Simulation summary

BiMnGeO5 [Pbam]; r2SCAN+U; calculated least direct gap 1.58 eV
Ca2CrTa2O8 [P-1]; HSE06; calculated least direct gap 3.55 eV; calculated band gap with spin-orbit coupling 3.51 eV
Be13Si3B6C2 [P1]; HSE06; calculated least direct gap 0.54 eV
Li4CrO5 [C2/c]; HSE06; calculated least direct gap 2.63 eV; calculated band gap with spin-orbit coupling 2.56 eV